First-principles data

MgScTi4Ni6 in I4/mmm by MACE-MPA-0 (machine-learned potential) → volume of the conventional unit cell 342.7 Å³, number of atoms in the cell 24
titanium(III) nitride in P63/mmc by PET-OMat-S (machine-learned potential) → unit cell volume 79.28 Å³, number of formula units Z 4
Ir8Te5S7 in P1 by PBEsol → volume of the conventional unit cell 370.0 Å³, number of atoms in the cell 20
ScPt2In in Fm-3m by TPSS → unit-cell volume 281.5 Å³, number of formula units Z 4
BN in P-6m2 by r²SCAN+rVV10 → cell volume (Z = 2) 35.23 Å³
KAuC2N2 in R-3 by PBE → cell volume V (hexagonal axes, Z = 9) 1302 Å³
ZrPt2Ni in I4/mmm by LDA → unit cell volume 117.8 Å³, number of atoms in the cell 8, volume per atom 14.73 Å³
ZrC2 in I41/amd by PBE → unit cell volume 203.2 Å³, number of atoms in the cell 12
BaAl2Mn2O8 in P-3 by SevenNet-l3i5 (machine-learned potential) → unit cell volume (13 atoms) 215.2 Å³
AgBC4N4 in P-43m by r2SCAN → unit cell volume (10 atoms) 188.8 Å³
bismuth tungsten oxide in Aea2 by HSE06 → cell volume 508.7 Å³, number of formula units Z 4
Co3Ni3Cu in P6/mmm by r2SCAN → cell volume (Z = 2) 155.7 Å³
GaAl3N4 in R-3m by r2SCAN → volume of the conventional unit cell (hexagonal axes) 204.3 Å³, number of formula units Z 3
Cu3In2Sn in P6/mmm by r2SCAN → cell volume V 111.2 Å³, number of atoms in the cell 6
rock-salt scandium monoarsenide in Fm-3m by PBEsol → cell volume (Z = 4) 158.6 Å³
C13H18BrNO2S in P-1 by r²SCAN+rVV10 → cell volume (72 atoms) 670.3 Å³, volume per atom 9.310 Å³
Sc2SSe2 in Immm by PET-OMat-S (machine-learned potential) → cell volume V 235.1 Å³, number of formula units Z 2
petzite (Ag3AuTe2) by r²SCAN+rVV10 → cell volume V (48 atoms) 1116 Å³, volume per atom 23.26 Å³
InP3N4 in Cm by r²SCAN-L → unit cell volume (16 atoms) 237.3 Å³
AgCu2Sn in P4mm by PBEsol → volume of the unit cell (Z = 1) 63.25 Å³
MgGa2I8 in C2/m by r²SCAN+rVV10 → conventional cell volume 862.0 Å³, number of atoms in the cell 22, volume per atom 39.18 Å³
Sc3Ir2Zn in P4/mmm by PET-OMat-S (machine-learned potential) → unit-cell volume (6 atoms) 104.4 Å³
Na3As-type trisodium phosphide by SevenNet-0 (machine-learned potential) → cell volume 191.4 Å³, number of atoms in the cell 8
PbSiF6 in R-3 by LDA → volume of the unit cell (hexagonal axes) 300.5 Å³, number of atoms in the cell 24, volume per atom 12.52 Å³
Ta6Mo5Pt in Immm by r2SCAN → unit-cell volume (24 atoms) 398.2 Å³
TaNbN2 in Pm by PBEsol → cell volume 135.0 Å³, number of formula units Z 3
VNiF in R3m by PBEsol → volume of the conventional unit cell (hexagonal axes, Z = 3) 97.55 Å³
Pd15AuSb4 in P4/mmm by r2SCAN → volume of the unit cell (20 atoms) 322.6 Å³, volume per atom 16.13 Å³
Ni2TiSiO6 in C2/c by r²SCAN+U → cell volume V 800.8 Å³, number of formula units Z 8
MnPd5Zn2 in I4/mmm by r2SCAN → cell volume V (Z = 2) 230.9 Å³
beta-acetonitrile (methyl cyanide) in Cmc21 by r²SCAN+D3(BJ) → cell volume 228.1 Å³, number of atoms in the cell 24
Na2CdS2 in P3m1 by r²SCAN+rVV10 → volume of the unit cell 108.6 Å³, number of atoms in the cell 5